β-MoSi₂ (-1.5% strain applied along the [112̄0] axis) was studied in HSE06, where its calculated min. direct gap equals 1.121 eV, its median optical transition energy E_med equals 4.287 eV, its elastic strain energy equals 4.143 meV per atom and its longitudinal stress in uniaxial tension (+) or compression (−) equals -6.626 GPa. Within GW (G0W0@r2SCAN), Zn4S2SeTe (Pm) is found to have a calculated min. direct gap of 1.904 eV. Au₂CS₃ (P2₁/m, No. 11) was studied in HSE06+D3(BJ), where its calculated min. direct gap equals 1.085 eV. Ba₂AuO₂Cl (R3̄m, No. 166) was studied in DSH+SOC, where its calculated min. direct gap equals 4.999 eV. Within r²SCAN, C₂₀H₈Cl₂Mn₂O₈S₂ (P1̄, No. 2) is found to have a calculated min. direct gap of 2.288 eV. Within HSE06+D3(BJ), Sr₃Bi₂Se₆ (R3̄m, No. 166) is found to have a calculated min. direct gap of 1.266 eV. Ba₂ScAgO₄ (P4/mmm, No. 123) was studied in AM05, where its calculated min. direct gap equals 2.206 eV. SnTeS₄ (P1̄, No. 2) was studied in revM11, where its calculated min. direct gap equals 6.053 eV. InGaAlN3 (P3m1) (-2% biaxial strain in the (11-20) plane) was studied in HSE06, where its calculated min. direct gap equals 2.038 eV. Within HSE06, PbAgAsS₄ (I4̄, No. 82) is found to have a calculated min. direct gap of 2.591 eV. Within SG4, C₅₂H₄₆O₄ (P1̄, No. 2) (P = 3 GPa) is found to have a calculated min. direct gap of 1.849 eV. C₂₀H₈N₂S₄ (P2₁, No. 4) (P = 4.5 GPa) was studied in rVV10, where its calculated min. direct gap equals 1.496 eV. RbCaH₂F (P4/mmm, No. 123) (+1.6% axial strain along [100] at fixed cross-section) was studied in N12, where its calculated min. direct gap equals 3.066 eV. Within MS0, SrTa₂O₆ (P3̄1m, No. 162) (-1.2% isotropic strain within the (101̄0) plane) is found to have a calculated min. direct gap of 4.787 eV. As measured, unstrained SrTa2O6 (orthorhombic, Pnma) has a band gap of 4.4 eV. GeSi₂ (P3̄m1, No. 164) was studied in WC, where its calculated min. direct gap equals 1.120 eV. SrSc2TiO6 (P4/mmm) was studied in r²SCAN, where its calculated min. direct gap equals 0.405 eV.